{"compound": "B₄PAs₂Sb", "space_group": "No. 160", "method": "HSE", "lowest zone-center optical phonon frequency (negative if imaginary) [cm^-1]": 95.71}
{"compound": "SnSeTe", "space_group": "No. 164", "system": "biaxially strained by +3% in the (0001) plane", "method": "DFT-LDA", "remark": "doubtful: it relaxed to a cell whose proportions differ from the given one's by over 8%", "lowest zone-center optical phonon frequency (negative if imaginary) [cm^-1]": 41.18}